Computed values

K₂GeSe₃ (space group No. 2), V(Se) defect, site 2i at 0.37 0.81 0.92, in the growth that favours it most by r²SCAN+rVV10 with HSE06 band edges (remark: further charges may be stable) -> formation energy with Fermi level in mid gap 0.99 eV